Calculated properties

At the dielectric-dependent PBE0 level, the amorphous HfO₁.₂₂N₀.₅₂/monolayer WSe₂ interface (remark: a learned potential made the glass; this method failed its lab check) shows a theoretical insulator band gap of 4.308 eV.